{"formula": "YMgInAl", "sg": "#47", "xc": "r²SCAN", "nearest-neighbour bond length d(Mg–In) [angstrom]": 3.14, "nearest-neighbour bond length d(Y–Al) [angstrom]": 3.14}
{"formula": "CaB5O7F3", "sg": "#36", "xc": "r²SCAN", "nearest-neighbour bond length d(B–O) [angstrom]": 1.36, "nearest-neighbour bond length d(B–F) [angstrom]": 1.43, "nearest-neighbour bond length d(Ca–F) [angstrom]": 2.28}
{"formula": "TaNi4B2", "sg": "#65", "xc": "r²SCAN", "shortest B–B bond length [angstrom]": 1.74, "nearest-neighbour bond length d(Ni–B) [angstrom]": 2.09, "nearest-neighbour bond length d(Ta–B) [angstrom]": 2.53}
{"formula": "Gd3ScO6", "sg": "R-3", "xc": "r²SCAN", "nearest-neighbour bond length d(Sc–O) [angstrom]": 2.11, "nearest-neighbour bond length d(Gd–O) [angstrom]": 2.26}
{"formula": "Mg8AgSn2", "sg": "#12", "xc": "r²SCAN", "nearest-neighbour bond length d(Mg–Ag) [angstrom]": 2.77, "nearest-neighbour bond length d(Mg–Sn) [angstrom]": 2.95}
{"formula": "TcAlGe", "sg": "#107", "xc": "r²SCAN", "nearest-neighbour bond length d(Tc–Ge) [angstrom]": 2.61, "nearest-neighbour bond length d(Al–Ge) [angstrom]": 2.65}
{"formula": "Hf3Pd2Ga4", "sg": "#12", "xc": "r²SCAN", "nearest-neighbour bond length d(Pd–Ga) [angstrom]": 2.52, "nearest-neighbour bond length d(Hf–Ga) [angstrom]": 2.82}
{"formula": "KAgPuCl5", "sg": "#15", "xc": "r2SCAN+rVV10", "nearest-neighbour bond length d(Ag–Cl) [angstrom]": 2.56, "nearest-neighbour bond length d(Pu–Cl) [angstrom]": 2.69, "nearest-neighbour bond length d(K–Cl) [angstrom]": 3.05}